r2SCAN run on Co1 Fe1 Li1 Mg2 S5 (space group P1) finished: modulus of elasticity in shear = 21 GPa, Young's modulus (Y) = 55 GPa
r2SCAN+U run on Bi1 Mn1 O4 (space group I4_1/amd) finished: modulus of elasticity in shear = 37.7 GPa, Young's modulus (Y) = 102 GPa, Poisson's ratio (μ) = 0.35, volumetric mass density = 6.49 g/cm³, hydrostatic bulk modulus = 110 GPa, universal anisotropy index A^U = 4.3
r2SCAN run on Fe4 Ge2 Y1 (space group Pnnm) finished: modulus of elasticity in shear = 66 GPa, Young's modulus (Y) = 166 GPa
r2SCAN+U run on Bi2 Cr1 Mn1 O6 (space group P1) finished: modulus of elasticity in shear = 62.6 GPa, Young's modulus (Y) = 159 GPa, Poisson's ratio (μ) = 0.27, volumetric mass density = 8.37 g/cm³, hydrostatic bulk modulus = 108 GPa, universal anisotropy index A^U = 0.51
r2SCAN+U+rVV10 run on olivine-type CaMnGeO4 finished: modulus of elasticity in shear = 46 GPa, Young's modulus (Y) = 121 GPa
r2SCAN+rVV10 run on Bi1 Ca1 Sc1 (space group I4/mmm) finished: modulus of elasticity in shear = 31.7 GPa, Young's modulus (Y) = 78.3 GPa, Poisson's ratio (μ) = 0.23, volumetric mass density = 5.69 g/cm³, hydrostatic bulk modulus = 49.0 GPa, universal anisotropy index A^U = 0.20
r2SCAN run on Hf2 Te3 (space group R-3) finished: modulus of elasticity in shear = 38 GPa, Young's modulus (Y) = 94 GPa
r2SCAN run on Os1 Ru1 Si3 (space group Pbcn) finished: modulus of elasticity in shear = 132 GPa, Young's modulus (Y) = 333 GPa
r2SCAN+rVV10 run on Rb2 Te5 (space group C2/m) finished: modulus of elasticity in shear = 9.2 GPa, Young's modulus (Y) = 23.6 GPa, Poisson's ratio (μ) = 0.28, volumetric mass density = 4.94 g/cm³, hydrostatic bulk modulus = 17.8 GPa, universal anisotropy index A^U = 2.0
r2SCAN run on orthorhombic calcium titanium trioxide (space group Pnma) finished: modulus of elasticity in shear = 113 GPa, Young's modulus (Y) = 283 GPa, Poisson's ratio (μ) = 0.25, volumetric mass density = 4.05 g/cm³, hydrostatic bulk modulus = 191 GPa, universal anisotropy index A^U = 0.04; vs measured: shear modulus = 104 GPa (perovskite, isotropic aggregate value), Poisson's ratio = 0.25 (perovskite), density = 4.02 g/cm³ (ceramic, fired body), bulk modulus = 171 GPa (GdFeO3-type perovskite, isothermal, from high-pressure compression)
r2SCAN run on LaCoNiP2 (space group I-4m2) finished: modulus of elasticity in shear = 64.5 GPa, Young's modulus (Y) = 164 GPa, Poisson's ratio (μ) = 0.27, volumetric mass density = 6.56 g/cm³, hydrostatic bulk modulus = 118 GPa, universal anisotropy index A^U = 0.83
r2SCAN+rVV10 run on Ba1 Bi2 Ni1 (space group Cmcm) finished: modulus of elasticity in shear = 24.3 GPa, Young's modulus (Y) = 63.6 GPa, Poisson's ratio (μ) = 0.31, volumetric mass density = 8.98 g/cm³, hydrostatic bulk modulus = 54.8 GPa, universal anisotropy index A^U = 0.13
r2SCAN run on Au3 In2 Sr2 (space group Cmcm) finished: modulus of elasticity in shear = 19.7 GPa, Young's modulus (Y) = 53.5 GPa, Poisson's ratio (μ) = 0.36, volumetric mass density = 9.15 g/cm³, hydrostatic bulk modulus = 61.6 GPa, universal anisotropy index A^U = 1.3
r2SCAN run on Co1 Ge2 Pd1 (space group Pmc2_1) finished: modulus of elasticity in shear = 76.0 GPa, Young's modulus (Y) = 193 GPa, Poisson's ratio (μ) = 0.27, volumetric mass density = 8.88 g/cm³, hydrostatic bulk modulus = 138 GPa, universal anisotropy index A^U = 0.60
r2SCAN run on YMoN3 (space group P21/m) finished: modulus of elasticity in shear = 50.7 GPa, Young's modulus (Y) = 135 GPa, Poisson's ratio (μ) = 0.33, volumetric mass density = 4.91 g/cm³, hydrostatic bulk modulus = 131 GPa, universal anisotropy index A^U = 0.69
r2SCAN run on C1 Os1 Re4 (space group P-3m1) finished: modulus of elasticity in shear = 246 GPa, Young's modulus (Y) = 614 GPa
r2SCAN run on Ag6 F12 Sn1 (space group R-3) finished: modulus of elasticity in shear = 10.0 GPa, Young's modulus (Y) = 28.6 GPa, Poisson's ratio (μ) = 0.42, volumetric mass density = 5.74 g/cm³, hydrostatic bulk modulus = 62.0 GPa, universal anisotropy index A^U = 0.23
r2SCAN run on S3 Se2 Sn1 Y6 (space group C2/m) finished: modulus of elasticity in shear = 48.4 GPa, Young's modulus (Y) = 121 GPa, Poisson's ratio (μ) = 0.25, volumetric mass density = 5.32 g/cm³, hydrostatic bulk modulus = 82.3 GPa, universal anisotropy index A^U = 1.2
r2SCAN run on Sr8Mg2Ga (space group C2/m) finished: modulus of elasticity in shear = 8.9 GPa, Young's modulus (Y) = 22.5 GPa, Poisson's ratio (μ) = 0.27, volumetric mass density = 2.83 g/cm³, hydrostatic bulk modulus = 16.1 GPa, universal anisotropy index A^U = 0.84
r2SCAN run on Li5 Nb1 O5 (space group C2/m) finished: modulus of elasticity in shear = 72 GPa, Young's modulus (Y) = 176 GPa
r2SCAN run on Pd6GeAs2 (space group P-62m) finished: modulus of elasticity in shear = 32.2 GPa, Young's modulus (Y) = 90.5 GPa, Poisson's ratio (μ) = 0.41, volumetric mass density = 10.3 g/cm³, hydrostatic bulk modulus = 157 GPa, universal anisotropy index A^U = 0.87
r2SCAN+rVV10 run on C12H12CuN12 (space group C2/c) finished: modulus of elasticity in shear = 7.1 GPa, Young's modulus (Y) = 18.7 GPa, Poisson's ratio (μ) = 0.32, volumetric mass density = 1.82 g/cm³, hydrostatic bulk modulus = 15.9 GPa, universal anisotropy index A^U = 1.1
r2SCAN+rVV10 run on C12H8Cl2CoN4S2 (space group P-1) finished: modulus of elasticity in shear = 6.0 GPa, Young's modulus (Y) = 15.8 GPa, Poisson's ratio (μ) = 0.32, volumetric mass density = 1.85 g/cm³, hydrostatic bulk modulus = 13.7 GPa, universal anisotropy index A^U = 4.0
r2SCAN+U run on Cu2 F8 Na1 Sc1 (space group P4/mcc) finished: modulus of elasticity in shear = 45 GPa, Young's modulus (Y) = 114 GPa
r2SCAN run on C1 Ca1 Fe2 Sc1 Si2 (space group Cm) finished: modulus of elasticity in shear = 73.7 GPa, Young's modulus (Y) = 176 GPa, Poisson's ratio (μ) = 0.19, volumetric mass density = 4.24 g/cm³, hydrostatic bulk modulus = 95.3 GPa, universal anisotropy index A^U = 0.20
r2SCAN+rVV10 run on ordered YAgTe0.5Se1.5 (space group Cm) finished: modulus of elasticity in shear = 27.1 GPa, Young's modulus (Y) = 70.3 GPa, Poisson's ratio (μ) = 0.30, volumetric mass density = 6.20 g/cm³, hydrostatic bulk modulus = 57.5 GPa, universal anisotropy index A^U = 0.40
r2SCAN run on TiCoNiZn (space group F-43m) finished: modulus of elasticity in shear = 84.9 GPa, Young's modulus (Y) = 218 GPa, Poisson's ratio (μ) = 0.29, volumetric mass density = 7.79 g/cm³, hydrostatic bulk modulus = 170 GPa, universal anisotropy index A^U = 0.88
r2SCAN+rVV10 run on Ru2 Sc1 Si2 (space group I4/mmm) finished: modulus of elasticity in shear = 73 GPa, Young's modulus (Y) = 192 GPa
r2SCAN+rVV10 run on Cs1 Hg1 Se3 Y1 (space group Cmcm) finished: modulus of elasticity in shear = 18.1 GPa, Young's modulus (Y) = 44.7 GPa, Poisson's ratio (μ) = 0.24, volumetric mass density = 5.91 g/cm³, hydrostatic bulk modulus = 26.8 GPa, universal anisotropy index A^U = 0.77; vs measured: density = 5.954 g/cm³ (orthorhombic, calculated from X-ray cell)
r2SCAN+rVV10 run on In1 Nb4 Zr2 (space group P4/nmm) finished: modulus of elasticity in shear = 21 GPa, Young's modulus (Y) = 61 GPa
r2SCAN run on Y6RuRh5 (space group Cmmm) finished: modulus of elasticity in shear = 43.5 GPa, Young's modulus (Y) = 116 GPa, Poisson's ratio (μ) = 0.34, volumetric mass density = 8.01 g/cm³, hydrostatic bulk modulus = 118 GPa, universal anisotropy index A^U = 0.08
r2SCAN+U run on orthorhombic trilithium hexafluoroferrate finished: modulus of elasticity in shear = 32.7 GPa, Young's modulus (Y) = 83.3 GPa, Poisson's ratio (μ) = 0.27, volumetric mass density = 3.15 g/cm³, hydrostatic bulk modulus = 60.4 GPa, universal anisotropy index A^U = 0.18